Compound & Symmetry & Functional & Remark & Result \\
\hline
Ba$_3$MnNpS$_6$ & R$\bar{3}$c & r2SCAN+rVV10 & - & net magnetic moment 0.00 μB per formula unit \\
Bi$_2$BrCl & C2/m & optB86b-vdW & - & net magnetic moment 0.00 μB per formula unit \\
LaVO$_4$ & P2$_1$/c & r2SCAN+U & - & magnetic moment 0.00 μB/formula unit \\
Mn$_2$Co$_5$Ir$_{13}$ & P3m1 & DFT-r2SCAN & the magnetic order is undecided & total spin moment 12.37 μB/formula unit \\
KAgBr$_4$ & I4/mcm & r2SCAN+rVV10 & - & net magnetic moment 0.00 μB per formula unit \\
NaLiSO$_4$ & I$\bar{4}$ & DFT-HSE06 & - & magnetic moment 0.00 μB per formula unit \\
Na$_2$RuBr$_6$ & R$\bar{3}$ & DFT-r2SCAN & another spin order may be lower & magnetic moment per formula unit 2.00 μB \\
Ti2AlGaO6 & R3 & DFT-PBEsol & another spin order may be lower & net magnetisation per formula unit 2.0 μB \\
W$_3$S$_7$ & Pmmn & r2SCAN+rVV10 & - & net magnetic moment 0.00 μB/formula unit \\
Hg4AsI5 & Cmce & r2SCAN+rVV10 & - & net magnetic moment 0.00 μB per formula unit \\
K$_2$Pd$_3$Te$_4$ & P4/nmm & DFT-HSE06 & - & net magnetic moment 0.00 μB per formula unit \\
K$_2$PdSb$_2$ & Cmcm & r2SCAN+rVV10 & - & total magnetic moment 0.00 μB/formula unit \\
B1 SrTe & - & r2SCAN+rVV10 & - & net moment 0.00 μB/formula unit \\
Mn$_6$FeCo$_3$ & P4/nmm & DFT-r2SCAN & - & total spin moment 0.00 μB/formula unit \\
alpha-NaMnO$_2$ & - & DFT-r2SCAN & - & net magnetic moment 0.00 μB/formula unit \\
BaMnS$_2$O$_8$ & R$\bar{3}$ & MS-PBEl & - & M$_{tot}$ 5.00 μB per formula unit \\
Ti$_3$VO$_8$ & Cm & PBE+U & another spin order may be lower & total magnetic moment 1.00 μB per formula unit \\
CsFe$_4$Sb$_{12}$ & Im$\bar{3}$ & DFT-r2SCAN & - & net magnetisation per formula unit 0.00 μB \\
Cu$_2$CrSiSe$_4$ & I$\bar{4}$2m & DFT (LDA) & another spin order may be lower & magnetic moment 4.0 μB/formula unit \\
Ca$_2$Pd$_2$Zn & Immm & DFT-r2SCAN & - & total magnetic moment 0.00 μB/formula unit \\
Zn$_2$BeTe$_3$ & Cmc2$_1$ & r2SCAN+rVV10 & - & total magnetic moment per formula unit 0.00 μB \\
NpTe2I2 & C2/m & r2SCAN+rVV10 & - & net magnetisation per formula unit 0.00 μB \\
Mo$_2$CoSn & Pnma & DFT-r2SCAN & - & total spin moment 0.00 μB per formula unit \\
Cu$_2$CdTiTe$_4$ & P$\bar{4}$2m & r2SCAN+rVV10 & - & total magnetic moment 0.00 μB per formula unit \\
YZr$_2$Ga & P4/mmm & r2SCAN+rVV10 & - & net magnetic moment 0.00 μB/formula unit \\
HfTi$_2$Nb$_2$Sn$_2$B$_8$ & P$\bar{6}$m2 & DFT-r2SCAN & - & total spin moment 0.00 μB per formula unit \\
KZnGaSi$_3$As$_2$Se & P3m1 & DFT-r2SCAN & - & total spin moment per formula unit 0.00 μB \\
Mg$_2$HfTiO$_6$ & R3 & DFT-r2SCAN & - & magnetic moment 0.00 μB per formula unit \\
LiCoMnO$_4$ & P4$_1$22 & r2SCANh & the magnetic order is undecided & total magnetic moment per formula unit 3.00 μB \\
TiIr$_4$Ga$_3$ & Im$\bar{3}$m & DFT-r2SCAN & the magnetic order is undecided & magnetic moment 0.50 μB per formula unit \\
ScAu & Pm$\bar{3}$m & r2SCAN+rVV10 & - & net magnetic moment 0.00 μB/formula unit \\
TiCo$_4$Ge$_3$ & I4/mmm & DFT-r2SCAN & another spin order may be lower & magnetic moment per formula unit 3.84 μB \\